Calculated properties

rhombohedral TiBe3 (space group R-3m, rhombohedral) | r2SCAN | resistivity × MFP, worst axis 18.0 ×10⁻¹⁶ Ω m² | transport spin polarization -12 %
orthorhombic ordered SrI0.5Cl1.5 (space group Amm2, orthorhombic) | r2SCAN+rVV10 | conduction-band effective mass along c 0.43 m0 | electron effective mass along a 0.46 m0 | effective mass of electrons along the crystallographic b axis 0.48 m0
tetragonal Al4P2AsSb (space group P-42m, tetragonal) | LDA | wavenumber of the lowest-lying optical phonon at the Brillouin zone centre (negative if imaginary) 84.53 cm⁻¹
monoclinic CsDyMo2O8 (space group P2/c, monoclinic) | r2SCAN | magnitude of the Mo quadrupole coupling constant 4.30 MHz | highest Mo NQR frequency 1.25 MHz
CuZn2SeO6 (space group C2/c) | r2SCAN+U | E_above_hull 63 meV atom⁻¹ | crystal density 5.77 g/cc
orthorhombic Ca2Rh4IrB4 (space group Fmmm, orthorhombic) | r2SCAN | density of states at the Fermi energy 0.36 per eV per atom
Fm-3m KBr(100) on I4/mmm Rb2HgO2(001) | r2SCAN+rVV10 | W_sep 0.185 J/m2 | shortest interatomic distance across the interface 2.64 angstrom | interface dipole (ID) 0.924 eV
Ti20.7W7.4Si2.8O69.1 glass | r2SCAN+rVV10 (remark: a learned potential made the glass) | Born effective charge averaged over O atoms -2.38 e | Born effective charge averaged over Si atoms 4.12 e | Born effective charge averaged over Ti atoms 5.20 e | Born effective charge averaged over W atoms 6.13 e
C2H12F6N6Ti (space group C2/m), at 2 GPa | PET-OMat-S+D3(BJ) (machine-learned potential) (remark: without LO-TO splitting) | maximum zone-center phonon frequency (no LO-TO splitting) 3488 cm⁻¹
orthorhombic Co3Ga2Ge (space group Cmmm, orthorhombic) | r2SCAN | crystal density 9.20 g/cc | energy above the lowest-energy combination of other phases 56 meV atom⁻¹ | E_coh per atom 4.06 eV/atom | N(E_F) 0.34 per eV per atom
monoclinic TaMo2Te6 (space group C2/m, monoclinic) | r2SCAN+rVV10 | principal EFG component V_zz at the Ta site -9.40 ×10²¹ V/m² | tantalum electric field gradient (EFG) asymmetry parameter 0.68 | magnitude of the Ta quadrupole coupling constant 720 MHz | highest Ta NQR frequency 147 MHz | principal EFG component V_zz at the Mo site -8.98 ×10²¹ V/m² | molybdenum electric field gradient (EFG) asymmetry parameter 0.84
monoclinic Ag7PbP3S12 (space group P21/c, monoclinic) | r2SCAN-L | a-axis length 10.909 angstrom | b-axis lattice constant 9.933 angstrom | cell parameter along the c axis 21.424 angstrom | ∠(a, c) 118.99 °